| Formula | Space group | Functional | Result |
|---|---|---|---|
| PdNiAs$_{6}$ | No. 12 | r²SCAN | ΔE$_{hull}$ 39 meV atom⁻¹; energy of cohesion 3.44 eV per atom; density of states at the Fermi energy 0.54 per eV per atom; unrenormalised electronic heat capacity coefficient 10.24 mJ/(mol K²); ρ 6.61 g/cm3 |
| In$_{2}$RhHf$_{6}$ | No. 189 | r²SCAN | ΔE$_{hull}$ 5 meV atom⁻¹; energy of cohesion 5.74 eV per atom; density of states at the Fermi energy 0.96 per eV per atom; unrenormalised electronic heat capacity coefficient 20.34 mJ/(mol K²); ρ 12.2 g/cm3; formation enthalpy with spin-orbit coupling -0.368 eV per atom |